Sn₃TeSSe₄ (Cm, monoclinic) by vdW-DF-cx => unit cell volume 481.9 Å³, number of formula units Z 2